Computed values

At the r²SCAN level, anti-K2NiF4-type Ca4P2O shows a mean longitudinal polar phonon of 38 meV.

At the r2SCAN+rVV10 and r2SCAN level, SnSO4 (P-1) shows a mean longitudinal polar phonon of 43 meV.

At the r²SCAN level, BiLa3O3 (C2/m, monoclinic) shows a mean longitudinal polar phonon of 38 meV.

According to r2SCAN+rVV10 and r2SCAN, CuLaSrTeS2 (Cmcm, orthorhombic) has a mean longitudinal polar phonon of 27 meV.